Simulation summary

We ran DFT (r2SCAN) on LaCuAlSi2 (I-4m2, no. 119) and found that its unscreened Drude plasma energy is 4.80 eV, its lowest principal unscreened plasma frequency is 3.78 eV, its lowest plasmon energy ħω_pl is 14.82 eV, its localized surface plasmon resonance quality factor −ε1/ε2 at 633 nm is 0.10, its absorptance averaged over the solar spectrum in the opaque limit is 42 % and its luminous transmittance T_lum for a 10 nm thin film is 27 %. When K2BaSrO3 (P21/m, no. 11) (NM calculation) is calculated with DFT (r2SCAN), the ρ_calc is 3.31 g/cc and the E_coh is 3.99 eV per atom. When BaRhPt2In4 (R-3m, no. 166) is calculated with DFT (r2SCAN), the barium 5p occupation number per atom is 5.9, the barium 5p band centre (filled states only, Fermi level at zero) is -13.89 eV, the rhodium 4d occupation number per atom is 8.5, the rhodium 4d band centre (filled states only, Fermi level at zero) is -2.12 eV, the platinum 5d occupation number per atom is 9.1 and the platinum 5d band centre (filled states only, Fermi level at zero) is -3.23 eV. When CuCrW2O8 (C2/c, no. 15) is calculated with r2SCAN+SOC, the orbital magnetic moment of chromium with spins along [−0.31 0 1] is -0.041 Bohr magnetons and the m_orb(Cr) for M ∥ b is -0.037 Bohr magnetons. We ran DFT-PBEsol on In2BiSbS6 (Pmn21) (+0.75% biaxial strain in the (100) plane) and found that its E_strain is 0.532 meV atom⁻¹ and its mean in-plane normal stress in the tension-positive convention is 0.474 GPa. We ran DFT (LDA) on Mn4SSeTe2 (R3m, no. 160) (remark: doubtful: it includes the strain energy of another functional's geometry) and found that its E_form is 0.20 eV per atom. When Sc3InB4 (Pmmm, no. 47) is calculated with MACE-MPA-0 (machine-learned potential) (remark: doubtful: it relaxed to a cell whose proportions differ from the given one's by over 8%), the lowest q = 0 optical phonon frequency ν_opt (minus sign if imaginary) is 104.8 cm^-1. When K3Sc3Te5Se (Cm, no. 8) is calculated with DFT (r2SCAN), the average volume per atom is 31.5 Å³/atom. When V5RhSi2 (P-4m2, no. 115) is calculated with DFT (r2SCAN), the ħω_p,a is 3.9 eV and the c-axis plasma frequency is 3.9 eV. When Ba2LuBiO6 (R-3, no. 148) is calculated with hybrid DFT (HSE06), the computed bandgap energy is 3.38 eV. When BaSb2Al2O7 (R32, no. 155) (uniaxial strain ε = -1.2% along [11-20]) is calculated with DFT (r2SCAN), the lowest q = 0 optical phonon frequency ν_opt (minus sign if imaginary) is 50.26 cm^-1, the ⟨ε∞⟩ is 3.264 and the direction-averaged n(0) is 1.807. When the cubic ZnS(110)/cubic SrTiO3(110) heterointerface, lattice match 4 is calculated with r2SCAN+rVV10 with HSE06 band edges, the hole barrier from the film into the substrate is 1.50 eV and the electron barrier from the substrate into the film is 1.57 eV. When YPu2I6 (C2/m, no. 12) is calculated with r2SCAN+rVV10, the yttrium 4d occupation number per atom is 2.0, the plutonium 6d occupation number per atom is 2.1, the plutonium 5f occupation number per atom is 5.6, the plutonium 5f band centre (filled states only, Fermi level at zero) is -0.97 eV, the iodine 5p occupation number per atom is 5.1 and the iodine 5p band centre (filled states only, Fermi level at zero) is -4.42 eV. We ran r2SCAN+U on RbMnP2O7 (P21/c) and found that its size of the Mn NMR quadrupolar coupling CQ is 46.5 MHz and its frequency of the uppermost Mn NQR line is 13.8 MHz. When CaLa2CuAl3Ge2 (Amm2, no. 38) is calculated with DFT (r2SCAN), the resistivity ρ at 300 K is 99.3 μΩ-cm. We ran r2SCAN+rVV10 and r2SCAN on MgZnSnSe4 (I-4, no. 82) and found that its longitudinal piezoelectric e constant maximised over direction is 0.22 C m⁻², its maximum longitudinal piezoelectric strain constant is 3.9 pC/N, its largest piezoelectric shear constant d is 7.1 pC/N, its magnitude of the hydrostatic piezoelectric coefficient dh is 0.0 pC/N, its max. longitudinal piezo voltage constant g is 47.7 mV m/N and its (k_t²)_max is 0.8 %. When RbLiSe (P4/nmm, no. 129) is calculated with r2SCAN+rVV10 (remark: without LO-TO splitting), the top zone-centre optical mode is 363 cm^-1. We ran DFT-PBEsol on CrPd2Cu6 (C2/m, no. 12) and found that its net magnetic moment μ is 0.37 μB per atom. When YNi2Al3 (P6/mmm, no. 191) is calculated with DFT (r2SCAN), the resistivity × MFP, worst axis is 13.3 ×10⁻¹⁶ Ω m². When a (110) slab of full-Heusler Ba2AuSb (thickness t = 8.6 Å) is calculated with SevenNet-0 (machine-learned potential), the specific surface energy is 0.33 J/m². We ran DFT (r2SCAN) on YPtAl3 (P21/m) and found that its L* (CIELAB colour) is 79, its CIELAB a* (+ red, − green) is -1, its CIELAB b* is 4 and its chroma in the CIE L*a*b* colour space is 5. When Y2Rh4Ga3 (Cmce, no. 64) is calculated with DFT (r2SCAN), the yttrium 4d occupation number per atom is 1.9, the yttrium 4d band centre (filled states only, Fermi level at zero) is -2.67 eV, the rhodium 4d occupation number per atom is 8.4, the rhodium 4d band centre (filled states only, Fermi level at zero) is -2.40 eV, the gallium 4s occupation number per atom is 1.1 and the gallium 4s band centre (filled states only, Fermi level at zero) is -7.13 eV. We ran DFT (r2SCAN) on Ga2Sn3 (R-3c) and found that its spectral width of the hyperbolic regime is 0.00 eV and its average interband dielectric loss factor ε″ over the 800–2500 nm band is 97. When Ru7Pd (Im-3m, no. 229) is calculated with HSEsol, the lowest q = 0 optical phonon frequency ν_opt (minus sign if imaginary) is -322.3 cm^-1.